Calculated properties

[DFT (r2SCAN)] tetragonal SrPdAs in I41md, #109: unit cell volume (12 atoms) = 280.7 Å³
[DFT (r2SCAN)] orthorhombic V3Mo2Ru in Cmmm, #65: unit cell volume (Z = 4) = 335.0 Å³
[DFT (r2SCAN)] tetragonal CaIr2Si2 in I4/mmm, #139: unit cell volume (10 atoms) = 166.4 Å³
[MACE-MPA-0+D3(BJ) (machine-learned potential)] monoclinic FeGaI6 in Cm, #8: unit cell volume = 643.6 Å³, number of atoms in the cell = 16
[DFT (PBEsol)] hexagonal TiO2 in P6222, #180: unit cell volume = 176.7 Å³, number of atoms in the cell = 9
[hybrid DFT (HSE06)] tetragonal CaNi2P4 in I4/mmm, #139: unit cell volume (Z = 2) = 227.7 Å³
[MACE-MPA-0 (machine-learned potential)] Zr2CuAs4 in P-4m2: unit cell volume (Z = 1) = 129.1 Å³
[CHGNet 0.3.0 (machine-learned potential)] rock-salt SnSe: unit cell volume = 222.7 Å³, number of atoms in the cell = 8
[DFT (PBE)] CrVO4 in I41md: unit cell volume (Z = 4) = 238.2 Å³, volume per atom = 9.923 Å³
[GFN1-xTB (tight binding)] hcp Pd: unit cell volume = 31.73 Å³, number of atoms in the cell = 2, volume per atom = 15.87 Å³
[SCAN] Ti2GeSi3 in P4/mmm: unit cell volume = 175.3 Å³, number of atoms in the cell = 12
[SevenNet-l3i5 (machine-learned potential)] monoclinic K4Pd2S3O3 in Cm, #8: unit cell volume (24 atoms) = 483.5 Å³
[PBE+D3] trigonal Te: unit cell volume (3 atoms) = 101.5 Å³, volume per atom = 33.82 Å³
[DFT (PBE)] cubic Sr2TiSnO6 in Fm-3m, #225: unit cell volume (40 atoms) = 522.4 Å³, volume per atom = 13.06 Å³
[MACE-MPA-0+D3(BJ) (machine-learned potential)] tetragonal ZnPb3O4 in I4mm, #107: unit cell volume (Z = 2) = 298.5 Å³
[r²SCAN+U] trigonal Mo4Tc6O27 in P-3m1, #164: unit cell volume (37 atoms) = 698.9 Å³
[PET-OMat-S (machine-learned potential)] rhombohedral Nb3Cr3Ge2 in R32, #155: unit cell volume (hexagonal axes, 24 atoms) = 353.5 Å³, volume per atom = 14.73 Å³
[r²SCAN+rVV10] trigonal ZrMo2Se2Te4 in P3m1, #156: unit cell volume = 236.8 Å³, number of formula units Z = 1
[DFT (r2SCAN)] orthorhombic SrMgSn in Pnma, #62: unit cell volume = 354.5 Å³, number of formula units Z = 4
[DFT (PBEsol)] wurtzite MgO: unit cell volume = 47.33 Å³, number of atoms in the cell = 4
[DFT (PBEsol)] Co2NiSi6 in C2/c: unit cell volume = 453.2 Å³, number of atoms in the cell = 36
[PET-OMat-S (machine-learned potential)] Zr5Rh4Co in P4/mmm: unit cell volume = 175.1 Å³, number of formula units Z = 1, volume per atom = 17.51 Å³
[DFT (LDA)] tetragonal NbNi8Ga in P4/m, #83: unit cell volume = 109.1 Å³, number of formula units Z = 1
[MACE-MPA-0 (machine-learned potential)] cubic NaSrIn3P4 in P-43m, #215: unit cell volume = 255.2 Å³, number of formula units Z = 1